Calculated properties

- Ba2LaAlTe5 [Cmc21]: r2SCAN+rVV10 50 K vibrational entropy 81.9 J/(mol K), 100 K vibrational entropy 189.0 J/(mol K), 200 K vibrational entropy 326.7 J/(mol K), 298 K vibrational entropy 412.2 J/(mol K), 600 K vibrational entropy 567.0 J/(mol K), 1000 K vibrational entropy 680.4 J/(mol K)
- BaPt2Si2 [C2/c]: r²SCAN hull distance 0.0 meV per atom, cohesive energy (E_coh) 5.58 eV atom⁻¹, total DOS at the Fermi energy 0.31 per eV per atom, γ_bare 3.60 mJ/(mol K²), volumetric mass density 9.00 g cm⁻³, formation energy with SOC -1.021 eV atom⁻¹
- FrHgBr2Cl [P4/mmm]: r2SCAN+rVV10 hull distance 18 meV per atom, total DOS at the Fermi energy 0.09 per eV per atom, γ_bare 1.05 mJ/(mol K²), volumetric mass density 6.24 g cm⁻³, formation energy with SOC -1.250 eV atom⁻¹
- 52.6HfO₂–16.4La₂O₃–15.1Ta₂O₅–15.8SrO glass (mol%): r2SCAN+rVV10 (remark: a learned potential made the glass) vibrational entropy (300 K) 2.71 k_B per atom, zero-point vibrational energy 62.8 meV per atom
- tetragonal Ti₅Si₂Sb [I4/mcm, no. 140]: r²SCAN hull distance 6 meV per atom, cohesive energy (E_coh) 5.16 eV atom⁻¹, total DOS at the Fermi energy 0.84 per eV per atom, γ_bare 15.84 mJ/(mol K²), volumetric mass density 5.26 g cm⁻³, formation energy with SOC -0.743 eV atom⁻¹
- monoclinic Cd₄As₅P₃ [P2, no. 3]: PBEsol α_V/3 (300 K) 7.727 ×10⁻⁶ K⁻¹, heat-capacity-weighted average of the mode Grüneisen parameters at 300 K 0.649, isobaric heat capacity C_p at T = 300 K 279.6 J/(mol K), entropy at 298.15 K 434.4 J/(mol K)
- monoclinic La₂Te₄O₁₁ [C2/c, no. 15]: r²SCAN C_v(50 K) 83 J/(mol K), C_v(100 K) 180 J/(mol K), C_v(200 K) 286 J/(mol K), C_v(298 K) 340 J/(mol K), C_v(600 K) 396 J/(mol K), C_v(1000 K) 413 J/(mol K)
- tetragonal Mg₅Sr₂As₃N₂ [I4/mmm, no. 139]: r²SCAN hull distance 103 meV per atom, cohesive energy (E_coh) 3.51 eV atom⁻¹, total DOS at the Fermi energy 0.35 per eV per atom, γ_bare 9.7 mJ/(mol K²), volumetric mass density 4.06 g cm⁻³
- tetragonal AlCu₂BS₄ [I4̄, no. 82]: r2SCAN, harmonic, at constant volume constant-volume heat capacity at 298 K (r2SCAN, harmonic approximation) 164.0 J/(mol K)
- monoclinic BiNa₃O₄ [P2/c, no. 13]: r²SCAN C_v(50 K) 27.2 J/(mol K), C_v(100 K) 76.0 J/(mol K), C_v(200 K) 140.0 J/(mol K), C_v(298 K) 167.2 J/(mol K), C_v(600 K) 190.4 J/(mol K), C_v(1000 K) 196.0 J/(mol K)
- tetragonal Y₂WO₆ (yttrium oxytungstate) [P4₂/mnm, no. 136]: r²SCAN C_v(50 K) 28.8 J/(mol K), C_v(100 K) 74.7 J/(mol K), C_v(200 K) 139.5 J/(mol K), C_v(298 K) 173.7 J/(mol K), C_v(600 K) 208.8 J/(mol K), C_v(1000 K) 218.7 J/(mol K)
- KSrRhO3 [C2/m]: r²SCAN hull distance 49 meV per atom, cohesive energy (E_coh) 4.56 eV atom⁻¹, total DOS at the Fermi energy 0.28 per eV per atom, γ_bare 3.96 mJ/(mol K²), volumetric mass density 4.80 g cm⁻³
- rhombohedral SrNiSe₂O₈ [R3̄, no. 148]: r2SCAN+U C_v(50 K) 48 J/(mol K), C_v(100 K) 108 J/(mol K), C_v(200 K) 180 J/(mol K), C_v(298 K) 221 J/(mol K), C_v(600 K) 271 J/(mol K), C_v(1000 K) 288 J/(mol K)
- tetragonal AlGaCo₂Ir₂Hf₂ [P4̄m2, no. 115]: PBEsol+DMFT electronic specific-heat coefficient γ 39.840 mJ/(mol K²)
- orthorhombic PtCuMoW [Pmmm, no. 47]: PBEsol lowest optical phonon frequency at Γ (imaginary shown as negative) 99.69 cm^-1, α_V/3 (300 K) 8.112 ×10⁻⁶ K⁻¹, heat-capacity-weighted average of the mode Grüneisen parameters at 300 K 2.346, isobaric heat capacity C_p at T = 300 K 98.92 J/(mol K), entropy at 298.15 K 142.44 J/(mol K)
- monoclinic V₃MnO₈ [Cm, no. 8]: r2SCAN+U hull distance 47 meV per atom, total DOS at the Fermi energy 0.11 per eV per atom, γ_bare 3.2 mJ/(mol K²), volumetric mass density 4.03 g cm⁻³
- BiSc(BO3)2 [R-3]: r²SCAN 50 K vibrational entropy 14 J/(mol K), 100 K vibrational entropy 48 J/(mol K), 200 K vibrational entropy 117 J/(mol K), 298 K vibrational entropy 176 J/(mol K), 600 K vibrational entropy 309 J/(mol K), 1000 K vibrational entropy 424 J/(mol K)
- tetragonal Co₁₄La₂B [P4₂/mnm, no. 136]: r²SCAN hull distance 31 meV per atom, cohesive energy (E_coh) 4.77 eV atom⁻¹, total DOS at the Fermi energy 0.82 per eV per atom, γ_bare 32.6 mJ/(mol K²), volumetric mass density 8.33 g cm⁻³
- tetragonal Pd₉Fe₂Nb [P4/mmm, no. 123]: r²SCAN hull distance 0.0 meV per atom, cohesive energy (E_coh) 4.65 eV atom⁻¹, total DOS at the Fermi energy 0.28 per eV per atom, γ_bare 7.8 mJ/(mol K²), volumetric mass density 10.93 g cm⁻³
- Zr3RhC [Cmcm]: r²SCAN hull distance 30 meV per atom, cohesive energy (E_coh) 6.79 eV atom⁻¹, total DOS at the Fermi energy 0.91 per eV per atom, γ_bare 10.70 mJ/(mol K²), volumetric mass density 7.44 g cm⁻³
- monoclinic GaZn₂Rh [P2₁/m, no. 11]: r²SCAN hull distance 48 meV per atom, cohesive energy (E_coh) 3.18 eV atom⁻¹, total DOS at the Fermi energy 0.36 per eV per atom, γ_bare 3.44 mJ/(mol K²), volumetric mass density 8.99 g cm⁻³
- Mg3TiZn8 [P3m1]: r²SCAN hull distance 32 meV per atom, cohesive energy (E_coh) 1.96 eV atom⁻¹, total DOS at the Fermi energy 0.35 per eV per atom, γ_bare 9.8 mJ/(mol K²), volumetric mass density 5.67 g cm⁻³
- hexagonal VGe₂ (vanadium digermanide) [P6₂22, no. 180], biaxial ε_∥ = +1.2%, (112̄0) plane: PBEsol+DMFT electronic specific-heat coefficient γ 8.439 mJ/(mol K²)
- tetragonal Cu₄Pd₁₅Sc [P4/mmm, no. 123]: r²SCAN hull distance 18 meV per atom, cohesive energy (E_coh) 4.28 eV atom⁻¹, total DOS at the Fermi energy 0.95 per eV per atom, γ_bare 44.8 mJ/(mol K²), volumetric mass density 10.89 g cm⁻³